## Cmcm Pd3S(110) on Fd-3m TiW(110) [bcc (110)]
r2SCAN+rVV10 results
interface separation energy: 4.33 J/m^2
smallest cross-interface atomic separation: 2.31 Å
work function difference (Pd3S minus TiW): 0.85 eV

## Al2GeO5 in Pnnm, No. 58
r2SCAN results
E_form: -2.74 eV per atom

## Gd4O5 in P-3m1
r2SCAN results
cell volume per atom: 16.6 A^3/atom

## ZrPbAg2Cl8 in P-1, No. 2
r2SCAN+rVV10 results
avg. Bader vol. (Ag): 21.4 Å³
avg. Bader vol. (Pb): 24.5 Å³
avg. Bader vol. (Zr): 11.7 Å³
avg. Bader vol. (Cl): 28.9 Å³

## Mg5CaAs4 in P-3m1, No. 164, temp. 300 K
r2SCAN results
median mean free path of heat-carrying phonons: 11 nm
median speed of heat-carrying phonons: 2.8 km s⁻¹
median lifetime of heat-carrying phonons: 3.9 ps

## In8FeLa2 in P4/mmm, No. 123, point defect Ni(Fe), 1 in every 4 substituted
r2SCAN results
remark: not the ground state
unit-cell parameter a: 4.730 Å
c lattice constant: 12.43 Å
average nearest-neighbor distance at the 8-coordinate dopant site: 2.751 Å
ΔV_atom/V_atom: -0.456 %

## film of SiO2(001) [I-42d] on cubic PbS(100)
r2SCAN+rVV10 results
smallest cross-interface atomic separation: 2.09 Å

## skutterudite Os4EuSb12
r2SCAN0 results
E_form: -0.31 eV per atom

## La4P2TeS in P2/m, No. 10
r2SCAN+rVV10 results
Fermi-level DOS projected onto La 5d orbitals (per eV per La atom): 0.62
Fermi-level DOS projected onto La 4f orbitals (per eV per La atom): 0.094
Fermi-level DOS projected onto P 3p orbitals (per eV per P atom): 0.064
Fermi-level DOS projected onto Te 5s orbitals (per eV per Te atom): 0.002
Fermi-level DOS projected onto Te 5p orbitals (per eV per Te atom): 0.076
Fermi-level DOS projected onto S 3p orbitals (per eV per S atom): 0.058

## P63/mcm Zr5Si3(0001) on P63mc ZnS(0001)A [4H polytype]
r2SCAN+rVV10 results
smallest cross-interface atomic separation: 2.51 Å
interface dipole: -2.63 eV

## MoWSe4 in P-6m2, No. 187, point defect V(Se)⁰, under Se-rich growth conditions, Wyckoff site 2i, x = 2/3, y = 1/3, z = 0.37
r2SCAN+rVV10 results
unrelaxed defect formation energy: 3.27 eV
Δμ_tot: 0.0 μB

## Sr2PdF6 in Cmce, holes
HSE06 with spin–orbit coupling results
remark: The holes are so heavy that they may hop rather than move in bands, which the calculation assumes
thermoelectric power (TEP) at 900 K with doping of 1e+18 per cubic centimetre: 818 μV/K
thermoelectric power (TEP) at 900 K with doping of 1e+19 per cubic centimetre: 620 μV/K
thermoelectric power (TEP) at 900 K with doping of 1e+20 per cubic centimetre: 421 μV/K
thermoelectric power (TEP) at 900 K with doping of 1e+21 per cubic centimetre: 217 μV/K

## Zr15MgLi4N20 in P4/m, No. 83
r2SCAN results
minimum plasma energy over polarizations: 4.43 eV
plasma frequency anisotropy ω_p,mid/ω_p,max along the principal axes: 0.83
solar absorptance α_s (flat surface): 48 %
luminous transmittance in daylight (10 nm film): 84 %
negative of the ratio of the real to the imaginary part of the permittivity at 633 nm: 0.00
optical reflectance for 633 nm light: 3 %

## Ba3Ga3NbSi2O14 in P321
r2SCAN results
VB1–VB2 splitting: 0.03 eV

## AsSeCl in P3m1, sheet, 1 layer
rev-vdW-DF2 results
cleaving energy: 0.32 J/m^2

## Ra2AsBr in R-3m, No. 166
r2SCAN+rVV10 results
E_form: -1.76 eV per atom

## AuSrF6 in P-1, No. 2
r2SCAN results
vibrational Helmholtz energy A_vib at 50 K: 47 meV/atom
vibrational Helmholtz energy A_vib at 100 K: 43 meV/atom
vibrational Helmholtz energy A_vib at 200 K: 28 meV/atom
vibrational Helmholtz energy A_vib at 298 K: 4 meV/atom
vibrational Helmholtz energy A_vib at 600 K: -110 meV/atom
vibrational Helmholtz energy A_vib at 1000 K: -319 meV/atom

## NiCN2 in P6_3/mmc, No. 194
r2SCAN results
rms displacement of Ni along c at 298 K: 0.068 Å
root-mean-square displacement of nickel perpendicular to the c axis at 298 K: 0.074 Å
rms displacement of C along c at 298 K: 0.067 Å
root-mean-square displacement of carbon perpendicular to the c axis at 298 K: 0.080 Å
rms displacement of N along c at 298 K: 0.069 Å
root-mean-square displacement of nitrogen perpendicular to the c axis at 298 K: 0.090 Å

## Ga4BP5(11-20) surface in R3m, No. 160, thickness t = 5.6 Å
r2SCAN results
E_vac − E_VBM: 5.18 eV

## Zr3SnN in Cmcm
PBEsol results
θ_D from elastic constants: 386.2 K

## MgZnGe2As4 in I-4
r2SCAN+rVV10 results
calculated VBM–CBM gap: 0.82 eV

## Yb5Cu2Cd in I4/mcm, neutral Yb vacancy (14-fold site), 32-atom cell, from the pure elements
N12 results
remark: doubtful: it includes the strain energy of another functional's geometry
E_form: 1.37 eV

## YGd7O12 in I2_12_12_1, No. 24
r2SCAN results
root-mean-square displacement of gadolinium atoms along a at 298 K: 0.065 Å
rms displacement of Gd along the b axis at 298 K: 0.065 Å
rms displacement of Gd along c at 298 K: 0.065 Å
root-mean-square displacement of yttrium atoms along a at 298 K: 0.063 Å
rms displacement of Y along the b axis at 298 K: 0.064 Å
rms displacement of Y along c at 298 K: 0.064 Å

## tetragonal PbTiO3 in P4mm, at 300 K
r2SCAN results
cubic force at classical thermal amplitudes (% of harmonic): 15
four-phonon scattering as a percentage of all scattering of heat-carrying phonons: 14
percentage of lattice thermal conductivity from wave-like tunnelling: 6

## V3RbF9 in P6/mmm, No. 191
r2SCAN+U results
average QTAIM charge of Rb: 0.94 e
average QTAIM charge of V: 2.00 e
average QTAIM charge of F: -0.77 e

## NbPdGa in I4mm
r2SCAN results
cell volume per atom: 15.5 A^3/atom

## Co4Zn3N5 in I-4m2, No. 119
r2SCAN results
remark: the magnetic order is undecided
net magnetic moment μ: 0.00 μB/atom

## KPdPaSe3 in Cmcm
r2SCAN+rVV10 results
centroid of the occupied Pa 5f PDOS (E_VBM = 0): -1.57 eV
selenium 4p occupation number per atom: 4.4
centroid of the occupied Se 4p PDOS (E_VBM = 0): -3.18 eV

## IrLaBa2O6 in C2/m, No. 12
r2SCAN results
Ir atomic magnetic moment μ(Ir): 0.87 μB

## FeBi2F8 in C2/m, No. 12
r2SCAN+U results
stiffness matrix element C11: 117 GPa
stiffness matrix element C12: 23.2 GPa
stiffness matrix element C13: 46.5 GPa
stiffness matrix element C22: 176 GPa
stiffness matrix element C23: 60.9 GPa
stiffness matrix element C33: 99.2 GPa

## TiVF6 in I4/mmm
r2SCAN results
cell volume per atom: 14.8 A^3/atom

## Zn2CuF8 in C2/m, No. 12
r2SCAN results
copper 3d occupation number per atom: 8.6
Cu 3d-band center vs. E_F (occupied states): -3.75 eV
zinc 3d occupation number per atom: 9.8
Zn 3d-band center vs. E_F (occupied states): -3.86 eV
fluorine 2p occupation number per atom: 5.6
F 2p-band center vs. E_F (occupied states): -2.37 eV